CaNiPt2 [R-3m, no. 166] / r²SCAN / avg. Bader charge (Ca): 1.42 e / avg. Bader charge (Ni): 0.12 e / avg. Bader charge (Pt): -0.77 e
CaOs2P2 [I4/mmm, no. 139] / r²SCAN / avg. Bader charge (Ca): 1.41 e / avg. Bader charge (Os): -0.37 e / avg. Bader charge (P): -0.34 e
Rb2RuCl4F2 [C2/m] / r2SCAN+rVV10 / avg. Bader charge (Rb): 0.88 e / avg. Bader charge (Ru): 1.71 e / avg. Bader charge (Cl): -0.55 e / avg. Bader charge (F): -0.64 e
C18H12CuIN6S2 [P-1, no. 2] / r2SCAN+rVV10 / avg. Bader charge (Cu): 0.57 e / avg. Bader charge (C): 0.36 e / avg. Bader charge (N): -1.29 e / avg. Bader charge (H): 0.09 e / avg. Bader charge (S): 0.11 e / avg. Bader charge (I): -0.53 e
Ge7Si25 [P1, no. 1] / r²SCAN / avg. Bader charge (Ge): -0.30 e / avg. Bader charge (Si): 0.08 e
RbNaPbSe2 [C2/m] / r2SCAN+rVV10 / avg. Bader charge (Rb): 0.81 e / avg. Bader charge (Na): 0.81 e / avg. Bader charge (Pb): 0.82 e / avg. Bader charge (Se): -1.22 e
SrSc(PO4)2 [C2/m, no. 12] / r²SCAN / avg. Bader charge (Sr): 1.72 e / avg. Bader charge (Sc): 2.21 e / avg. Bader charge (P): 3.89 e / avg. Bader charge (O): -1.46 e
FeInF6 [R-3] / r2SCAN+U / avg. Bader charge (Fe): 2.19 e / avg. Bader charge (In): 2.25 e / avg. Bader charge (F): -0.74 e
Hf2IrGa [P21/m, no. 11] / r²SCAN / avg. Bader charge (Hf): 1.66 e / avg. Bader charge (Ir): -2.42 e / avg. Bader charge (Ga): -0.89 e
Cs2CoTiS4 [Fddd, no. 70] / r2SCAN+rVV10 / avg. Bader charge (Cs): 0.83 e / avg. Bader charge (Co): 0.85 e / avg. Bader charge (Ti): 1.73 e / avg. Bader charge (S): -1.06 e
Ni7Pd2As2 [P-1, no. 2] / r²SCAN / avg. Bader charge (Ni): 0.11 e / avg. Bader charge (Pd): -0.26 e / avg. Bader charge (As): -0.12 e
Ti2Ni9Sn [P4/mmm] / r²SCAN / avg. Bader charge (Ti): 1.46 e / avg. Bader charge (Ni): -0.39 e / avg. Bader charge (Sn): 0.57 e
Na3NpF8 [I4/mmm] / r2SCAN+U / avg. Bader charge (Na): 0.92 e / avg. Bader charge (Np): 3.08 e / avg. Bader charge (F): -0.73 e
CaLaSi [Pnma, no. 62] / r²SCAN / avg. Bader charge (Ca): 1.25 e / avg. Bader charge (La): 1.11 e / avg. Bader charge (Si): -2.36 e
C19H16O3 [P-1, no. 2] / r2SCAN+rVV10 / avg. Bader charge (C): 0.14 e / avg. Bader charge (H): 0.05 e / avg. Bader charge (O): -1.18 e
Mg5Ag2Ga [Pbam, no. 55] / r²SCAN / avg. Bader charge (Mg): 1.47 e / avg. Bader charge (Ag): -2.46 e / avg. Bader charge (Ga): -2.42 e